First-principles data

formula & space group & functional & result \\
\hline
Cu1 Lu1 S2 Se1 Sr1 & Cmcm, #63 & DFT-r2SCAN & effective electron mass in the a direction 0.35 m_0; m$_e$* along c 1.0 m_0; effective electron mass in the b direction 1.2 m_0 \\
RbMgScBr6 & P-31c & r²SCAN+rVV10 & conduction-band effective mass parallel to the ab plane 17 m_0 \\